Calculated properties

formula & space group & theory & bare plasma frequency ω_pl [eV] & √⟨v_F²⟩ [×10⁵ m/s] & product of resistivity and mean free path [×10⁻¹⁶ Ω m²] & lowest Drude plasma frequency [eV] & largest intraband plasma frequency [eV] & electrical resistivity times electron mean free path (ρ·λ) for transport along the best axis [×10⁻¹⁶ Ω m²] \\
\hline
rhombohedral NiCo3Te8 (nickel cobalt telluride) & R-3m, rhombohedral & r²SCAN+rVV10 & 3.64 & 5.56 & 22.3 & 2.06 & 4.21 & 16.8 \\
tetragonal Mn2FeAuN (manganese iron gold nitride) & P4/mmm, tetragonal & r²SCAN & 3.35 & 4.18 & 20.6 & 3.22 & 3.42 & 19.6 \\
La3Al2 & P4/mbm & r²SCAN & 2.85 & 3.25 & 21.4 & 2.19 & 3.13 & 18.0 \\
Sc2Ti4In3C3 & C2/c & r²SCAN & 3.12 & 3.71 & 19.9 & 1.25 & 3.76 & 13.9 \\
SrMo6Se4S4 & P1 & r²SCAN & 0.56 & 1.38 & 236 & 0.43 & 0.72 & 156 \\
Ti3C2Bi & P63/mmc & r²SCAN & 4.86 & 5.14 & 12.2 & 2.48 & 5.69 & 8.96 \\
VMn2Fe5 & I4/mmm & r²SCAN & 3.66 & 2.98 & 13.3 & 3.10 & 3.90 & 11.3 \\
Pd3PtB & Immm & r²SCAN & 4.94 & 6.33 & 13.3 & 4.72 & 5.33 & 11.4 \\